DFT results

Compound & Symmetry & Theory & Result \\
\hline
alpha-Ti & P6$_3$/mmc & PET-OMAD-S (machine-learned potential) & unit cell volume (2 atoms) 33.42 Å³; volume per atom 16.71 Å³ \\
Sm2YMn4Sn4 & Immm & PET-OMat-S (machine-learned potential) & unit cell volume 495.7 Å³; number of formula units Z 2 \\
K2NaLiNb4O8 & P-3m1 & r2SCAN+rVV10 & unit cell volume (16 atoms) 180.3 Å³ \\
TiMnAs & P$\bar{6}$2m & r2SCAN+rVV10 & unit cell volume 130.6 Å³; number of formula units Z 3; volume per atom 14.51 Å³ \\
Y$_6$MgFe$_2$ & Immm & r²SCAN & unit cell volume 967.3 Å³; number of atoms in the cell 36 \\
SrZnSnSe$_4$ & I222 & r2SCAN+rVV10 & unit cell volume 386.0 Å³; number of atoms in the cell 14; volume per atom 27.57 Å³ \\
RbAg$_2$AuSe$_2$ & C2/m & r²SCAN & unit cell volume (Z = 2) 368.5 Å³ \\
TaW2C2 & P63/mmc & PET-OMat-S (machine-learned potential) & unit cell volume (Z = 2) 126.6 Å³ \\
T′-La2CuO4 & I4/mmm & MACE-MPA-0 (machine-learned potential) & unit cell volume (14 atoms) 205.4 Å³ \\
PbPS$_3$ & P2$_1$/c & PET-OMat-S (machine-learned potential) & unit cell volume 487.7 Å³; number of atoms in the cell 20 \\
Li2SbTaO6 & R3 & DFT-LDA & unit cell volume (hexagonal axes) 327.1 Å³; number of formula units Z 3 \\
CuNa2SbI6 & P4/m & PET-MAD-S 1.6 (machine-learned potential) & unit cell volume (Z = 1) 365.7 Å³; volume per atom 36.57 Å³ \\